We ran r²SCAN+rVV10, harmonic on cotunnite-type SrH2 and found that its first phonon band gap edge ratio from r2SCAN (upper/lower, 1 when there is no gap) is 3.21, its zero-point energy (r2SCAN) is 108.7 meV atom⁻¹ and its vib. entropy (298 K, r2SCAN) is 46.8 J/(mol K). Experiment gives SrH2 (Pnma) a standard entropy of 54 J/(mol K) (298 K). When ErFe4Al8 (I4/mmm) is calculated with r²SCAN, the E above hull is 0.0 meV atom⁻¹, the electronic density of states at the Fermi level N(E_F) is 0.46 per eV per atom, the γ_bare is 14.2 mJ/(mol K²), the theoretical density is 5.35 g/cm^3 and the total magnetization excluding 4f moments is 6.97 μB per formula unit.